Simulation summary

Zr2O [Pnnm], spin-orbit: if heavy
functional: r2SCAN meta-GGA
resistivity at 300 K of a square wire 8 nm wide in r2SCAN, with any correction for spin-orbit coupling: 42.0 μΩ cm